Calculated properties

crystal, space group, functional, result
AgCl8Mn2Sn, #10, r2SCAN+U, ΔEf -1.23 eV per atom
AlCa2O6W, #14, hybrid DFT (HSE06), theoretical E_gap 1.45 eV